Computed values

crystal & symmetry & functional & result \\
\hline
InRuLi$_{2}$ & F$\bar{4}$3m & LDA & unit cell volume 236.6 Å³; number of formula units Z 4 \\
PtNb$_{2}$Ti & Ama2 & r²SCAN & unit cell volume (16 atoms) 268.7 Å³ \\
In3GaAs2Sb2 & Cm & SG4 & unit cell volume 475.6 Å³; number of atoms in the cell 16 \\
Ni$_{3}$V$_{2}$P$_{3}$ & Amm2 & r²SCAN & unit cell volume (16 atoms) 202.1 Å³ \\
Hf4GaGeC2 & P-6m2 & GGA-PBEsol & unit cell volume (Z = 1) 125.7 Å³; volume per atom 15.71 Å³ \\
Cs4PbSnGe2 & I-4 & r²SCAN & unit cell volume 2803 Å³; number of formula units Z 8 \\
bismuth trifluoride & Fm$\bar{3}$m & GGA-PBE & unit cell volume (Z = 4) 193.8 Å³; volume per atom 12.11 Å³ \\
Ga$_{3}$Rh$_{2}$RuSc$_{3}$ & P$\bar{6}$2m & r²SCAN & unit cell volume 148.4 Å³; number of atoms in the cell 9 \\